V₂Mo₂C₃ [#160] / PBEsol+DMFT / largest lasting moment of a d shell in the paramagnet: 0.208 μB / largest instantaneous moment of a d shell: 1.761 μB / mass enhancement of the quasiparticles: 1.181
Ga₃CuBa [#107] / DFT-LDA / density of states within about 0.2 eV of the Fermi level: 0.410 states/eV per atom